{"formula": "Sr2VO4F", "sg": "C2/c", "xc": "r2SCAN", "volume of the conventional unit cell [Å³]": 1020, "number of formula units Z": 8}
{"formula": "CaRh2O4", "sg": "Fd-3m, #227", "xc": "SevenNet-0 (machine-learned potential)", "volume of the unit cell [Å³]": 722.6, "number of atoms in the cell": 56, "volume per atom [Å³]": 12.90}
{"formula": "CdZn3O4", "sg": "I-42m, #121", "xc": "PBEsol", "unit cell volume [Å³]": 205.2, "number of atoms in the cell": 16, "volume per atom [Å³]": 12.82}
{"formula": "Ni16GaSi31", "sg": "I-43m, #217", "xc": "r2SCAN", "unit-cell volume (Z = 2) [Å³]": 1249}
{"formula": "tetragonal hafnium oxide", "xc": "PET-MAD-S 1.6 (machine-learned potential)", "volume of the conventional unit cell [Å³]": 66.69, "number of atoms in the cell": 6}
{"formula": "ScZnGaGe", "sg": "Pmmm, #47", "xc": "PBEsol", "unit cell volume [Å³]": 65.55, "number of atoms in the cell": 4}
{"formula": "AuFeP", "sg": "P-62m, #189", "xc": "PBE", "volume of the unit cell [Å³]": 138.2, "number of formula units Z": 3}
{"formula": "Sr2RhSe3F", "sg": "P21/c", "xc": "r2SCAN", "cell volume [Å³]": 679.6, "number of formula units Z": 4, "volume per atom [Å³]": 24.27}
{"formula": "MgCoSn", "sg": "P4/nmm, #129", "xc": "MACE-MPA-0 (machine-learned potential)", "cell volume V [Å³]": 109.9, "number of formula units Z": 2}
{"formula": "OsGe20Te2", "sg": "P-3m1", "xc": "r²SCAN+rVV10", "conventional cell volume (Z = 1) [Å³]": 530.8}
{"formula": "Mn2CrGeS6", "sg": "R3", "xc": "r2SCAN", "unit-cell volume (hexagonal axes, Z = 3) [Å³]": 540.6, "volume per atom [Å³]": 18.02}
{"formula": "HfZrSe4", "sg": "C2/m, #12", "xc": "PET-OMat-S+D3(BJ) (machine-learned potential)", "unit cell volume [Å³]": 291.9, "number of formula units Z": 2}
{"formula": "NiIn2", "sg": "P4/mmm, #123", "xc": "MS1", "unit-cell volume [Å³]": 57.99, "number of formula units Z": 1}
{"formula": "Fe3Pd4Cu", "sg": "P4/mmm, #123", "xc": "r2SCAN", "unit cell volume (8 atoms) [Å³]": 108.7}
{"formula": "InGa3B2Sb6", "sg": "P3m1", "xc": "PBEsol", "cell volume [Å³]": 307.9, "number of atoms in the cell": 12, "volume per atom [Å³]": 25.66}
{"formula": "In2Al3Sb5", "sg": "R3m, #160", "xc": "MACE-MPA-0 (machine-learned potential)", "unit cell volume (hexagonal axes, 30 atoms) [Å³]": 967.5, "volume per atom [Å³]": 32.25}
{"formula": "TiSi2O6", "sg": "C2, #5", "xc": "LDA", "unit-cell volume [Å³]": 247.5, "number of atoms in the cell": 18}
{"formula": "ScZrGe", "sg": "P4/nmm, #129", "xc": "HSE06", "conventional cell volume [Å³]": 125.2, "number of atoms in the cell": 6}
{"formula": "TiTaAl2", "sg": "P4/mmm, #123", "xc": "PBE", "volume of the unit cell (4 atoms) [Å³]": 66.01}
{"formula": "YSc2AlN4", "sg": "I-4m2, #119", "xc": "PBEsol", "unit cell volume (Z = 2) [Å³]": 183.8, "volume per atom [Å³]": 11.49}
{"formula": "PbHg2Zn2S5", "sg": "Imm2, #44", "xc": "MACE-MPA-0 (machine-learned potential)", "unit cell volume (20 atoms) [Å³]": 501.5}
{"formula": "NaLi5S3", "sg": "Imm2, #44", "xc": "PET-OMat-S (machine-learned potential)", "unit cell volume [Å³]": 305.0, "number of formula units Z": 2}
{"formula": "Cu2Al2TeSe3", "sg": "C2, #5", "xc": "r2SCAN", "volume of the conventional unit cell (16 atoms) [Å³]": 366.9}
{"formula": "Na2PbSn", "sg": "P63/mmc, #194", "xc": "r2SCAN", "cell volume V [Å³]": 246.4, "number of atoms in the cell": 8}